Simulation summary

compound; space group; method; remark; bulk modulus [GPa]
MnPtCoGe; F-43m; HSE06; doubtful: the cell is unstable against strain in DFT; 155
Ba6Pd2Au; C2/m, no. 12; r2SCAN+rVV10; -; 13
Ga3Sn4; C2/m, no. 12; r2SCAN; -; 55
La5Ga2Te; I4/mcm, no. 140; r2SCAN; -; 42
KLiZnTe2; I-4m2, no. 119; PBEsol; -; 24
MnSn2O6; P4_2/mnm, no. 136; r2SCAN+U+rVV10; -; 222
LiAgAl2Te4; I-4; PBEsol; -; 38
SrLaMgSbO6; Pc; r2SCAN; -; 141